{"compound": "monoclinic SiAs", "space_group": "C2/m", "method": "r²SCAN+rVV10", "density of states effective mass of holes [m₀]": 1.8, "hole effective density of states (Nv) at 300 K [cm^-3]": 6.1e+19, "valence-band separation E_v1 − E_v2 [eV]": 0.38}
{"compound": "C7H9CuMo3N5O10", "space_group": "No. 11", "method": "r²SCAN+rVV10", "density of states effective mass of holes [m₀]": 6.3, "hole effective density of states (Nv) at 300 K [cm^-3]": 3.9e+20, "energy offset ΔE to the next same-spin valence band [eV]": 0.04}